Calculated properties

Calculations on YPTe (P21/m, no. 11) with hybrid DFT (HSE06) yield a calculated band gap of 0.00 eV.

With DFT (r2SCAN), we obtain for PbHf4SnN3 (R3m, no. 160) a calculated band gap of 0.00 eV.

Calculations on Nd2(C2O4)3·6H2O (P-1, no. 2) with hybrid DFT (HSE06) (remark: 4f levels left out) yield a calculated band gap of 4.92 eV.

With r2SCAN+rVV10, we obtain for lithium aluminum hydride (I41/a, no. 88) a calculated band gap of 4.47 eV.

With hybrid DFT (HSE06), we obtain for RbZnScF6 (Imma, no. 74) a calculated band gap of 6.97 eV.

With hybrid DFT (HSE06), we obtain for CdHg3MgSe5 (C2221, no. 20) a calculated band gap of 0.81 eV.

Calculations on LaSb2P (Pm, no. 6) with hybrid DFT (HSE06) yield a calculated band gap of 0.00 eV.

With hybrid DFT (HSE06), we obtain for Mg2V3O8 (C2/m) a calculated band gap of 2.30 eV.

With hybrid DFT (HSE06), we obtain for CsAgCdF6 (Imma) a calculated band gap of 2.54 eV.

With hybrid DFT (HSE06), we obtain for CuNi2S3 (Fdd2, no. 43) a calculated band gap of 0.00 eV.

Calculations on TaNbFeOsSb2 (Pmm2) with DFT (r2SCAN) yield a calculated band gap of 0.55 eV.

With hybrid DFT (HSE06), we obtain for zinc silicon nitride (P-4m2, no. 115) a calculated band gap of 4.12 eV.

With r2SCAN+U+rVV10, we obtain for Ca5CuO6 (C2/m, no. 12) a calculated band gap of 1.61 eV.

Calculations on Na2TlNiO4 (P2/m, no. 10) with r2SCAN+U yield a calculated band gap of 0.00 eV.

With hybrid DFT (HSE06), we obtain for lithium hexafluoroferrate (Pna21, no. 33) a calculated band gap of 5.29 eV.

With hybrid DFT (HSE06), we obtain for Ti3Zn2In (P4/mmm, no. 123) a calculated band gap of 0.00 eV.

Calculations on HgTe2 (P3221, no. 154) with hybrid DFT (HSE06) yield a calculated band gap of 1.40 eV.

Calculations on Na3InCl6 (R3, no. 146) (under 3 GPa pressure) with DD-r2SCANH yield a calculated band gap of 7.39 eV.

Calculations on Li7(NH)3(NH2) (Pna21) with hybrid DFT (HSE06) yield a calculated band gap of 3.83 eV.

Calculations on Ge2Sb2S5 (P-3m1, no. 164) with hybrid DFT (HSE06) yield a calculated band gap of 0.00 eV.

With DFT (r2SCAN), we obtain for Y8P4Se3 (C2/m, no. 12) a calculated band gap of 0.00 eV.

With DFT (r2SCAN), we obtain for RaAgO2 (P4/mmm, no. 123) a calculated band gap of 0.00 eV.

With hybrid DFT (HSE06), we obtain for CsPdSe (C2/m) a calculated band gap of 0.00 eV.

Calculations on the (11-20) surface of TiNbC (R3m) (4.6 Å film) with optPBE-vdW yield a calculated band gap of 0.00 eV.